Calculations on Be5Pd [F-43m, no. 216] with r²SCAN yield a wavelength (dip in reflectance) of 410 nm and a reflectance (dip in reflectance) of 39 %. Calculations on Mg3Pd2Al [Fd-3m] with r²SCAN yield a wavelength (dip in reflectance) of 740 nm and a reflectance (dip in reflectance) of 56 %. With r²SCAN, we obtain for CaNb2Rh3 [P4/mmm, no. 123] a wavelength (dip in reflectance) of 500 nm and a reflectance (dip in reflectance) of 46 %. With r²SCAN, we obtain for CuPt2Sn4 [R-3m, no. 166] a wavelength (dip in reflectance) of 560 nm and a reflectance (dip in reflectance) of 55 %. Calculations on NbPbS2 [P6_3/mmc, no. 194] with r²SCAN yield a wavelength (dip in reflectance) of 690 nm and a reflectance (dip in reflectance) of 35 %. With r²SCAN, we obtain for AgAl2Zn [P4mm, no. 99] a wavelength (dip in reflectance) of 630 nm and a reflectance (dip in reflectance) of 75 %. Calculations on As2C2TiV3 [P3m1, no. 156] with r²SCAN yield a wavelength (dip in reflectance) of 420 nm and a reflectance (dip in reflectance) of 39 %. With r²SCAN+rVV10, we obtain for CaLa3P4 [Pm-3m, no. 221] a wavelength (dip in reflectance) of 620 nm and a reflectance (dip in reflectance) of 24 %. With r²SCAN, we obtain for CeNi2Sn2 [I4/mmm, no. 139] a wavelength (dip in reflectance) of 560 nm and a reflectance (dip in reflectance) of 34 %. With r²SCAN, we obtain for hcp scandium a wavelength (dip in reflectance) of 740 nm and a reflectance (dip in reflectance) of 51 %. Calculations on YPtZn [Pnma] with r²SCAN yield a wavelength (dip in reflectance) of 410 nm and a reflectance (dip in reflectance) of 42 %. Calculations on ordered Ba0.5Sr0.5As2 [Pm, no. 6] with r²SCAN+rVV10 yield a wavelength (dip in reflectance) of 580 nm and a reflectance (dip in reflectance) of 34 %. With r²SCAN, we obtain for Heusler Cu2InMn a wavelength (dip in reflectance) of 530 nm and a reflectance (dip in reflectance) of 27 %. With r²SCAN, we obtain for AgGa2In2Mg5 [P4/mbm, no. 127] a wavelength (dip in reflectance) of 430 nm and a reflectance (dip in reflectance) of 74 %. With r²SCAN, we obtain for CaGa5Ni2 [Immm, no. 71] a wavelength (dip in reflectance) of 410 nm and a reflectance (dip in reflectance) of 48 %. Calculations on Cu2La [I4_1/amd, no. 141] with r²SCAN yield a wavelength (dip in reflectance) of 410 nm and a reflectance (dip in reflectance) of 40 %. With r²SCAN, we obtain for Hf2Pt3Cu [P4mm] a wavelength (dip in reflectance) of 670 nm and a reflectance (dip in reflectance) of 32 %. With r²SCAN, we obtain for CuRhTi [C2/c, no. 15] a wavelength (dip in reflectance) of 390 nm and a reflectance (dip in reflectance) of 53 %. With r²SCAN, we obtain for Ti5InBi2 [I4/mcm] a wavelength (dip in reflectance) of 490 nm and a reflectance (dip in reflectance) of 41 %. Calculations on CuGa2Lu [Cmcm, no. 63] with r²SCAN yield a wavelength (dip in reflectance) of 410 nm and a reflectance (dip in reflectance) of 49 %. With r²SCAN, we obtain for Hf2Ir3Zr [Cmmm, no. 65] a wavelength (dip in reflectance) of 460 nm and a reflectance (dip in reflectance) of 41 %. With r²SCAN, we obtain for CuH6Sr2 [I4/mmm, no. 139] a wavelength (dip in reflectance) of 510 nm and a reflectance (dip in reflectance) of 8 %. Calculations on SbScTe [I4/mmm, no. 139] with r²SCAN+rVV10 yield a wavelength (dip in reflectance) of 500 nm and a reflectance (dip in reflectance) of 47 %. With r²SCAN, we obtain for AgAs2O2Y2Zn [P-4m2, no. 115] a wavelength (dip in reflectance) of 620 nm and a reflectance (dip in reflectance) of 11 %. Calculations on TiCo5Ga2 [I4/mmm] with r²SCAN yield a wavelength (dip in reflectance) of 690 nm and a reflectance (dip in reflectance) of 50 %. With r²SCAN, we obtain for Ag2Ga4Y3 [C2/m, no. 12] a wavelength (dip in reflectance) of 410 nm and a reflectance (dip in reflectance) of 45 %. Calculations on Ag2Al3Zn2 [C2/m, no. 12] with r²SCAN yield a wavelength (dip in reflectance) of 700 nm and a reflectance (dip in reflectance) of 73 %. With r²SCAN, we obtain for Mg2Pt3Y3 [P6_3/mcm, no. 193] a wavelength (dip in reflectance) of 440 nm and a reflectance (dip in reflectance) of 36 %. With r²SCAN+rVV10, we obtain for Se2Ta5 [I4/mmm, no. 139] a wavelength (dip in reflectance) of 410 nm and a reflectance (dip in reflectance) of 38 %. With r²SCAN, we obtain for InLa2Si2 [P4/mbm, no. 127] a wavelength (dip in reflectance) of 450 nm and a reflectance (dip in reflectance) of 48 %. Calculations on AlGa2Sr [Pnma, no. 62] with r²SCAN yield a wavelength (dip in reflectance) of 740 nm and a reflectance (dip in reflectance) of 49 %. Calculations on Ag3GeO4 [P-43n] with r²SCAN yield a wavelength (dip in reflectance) of 570 nm and a reflectance (dip in reflectance) of 12 %.